crystal, space group, measured, theory, theoretical band gap [eV]
AsBaLiP₆, R3, -, HSE06, 2.6
copper indium disulfide, Pna2₁, CuInS2 (I-42d): band gap 1.53 eV (bulk), r2SCAN+rVV10, 0.4